DFT results

We ran rSCAN on CsIBr6 (space group R-3) and found that its unit-cell volume (hexagonal axes) is 883.2 Å³ and its number of atoms in the cell is 24. We ran MACE-MPA-0 (machine-learned potential) on CdHg₂Se₂Te (space group #44) and found that its unit-cell volume is 314.6 Å³ and its number of atoms in the cell is 12. When Pt₁₇WO₃₆ (space group #164) is calculated with optB86b-vdW, the unit-cell volume is 638.8 Å³ and the number of formula units Z is 1. When LiBeBO₃ (space group #1) is calculated with r²SCAN, the unit-cell volume (Z = 1) is 47.16 Å³ and the volume per atom is 7.860 Å³.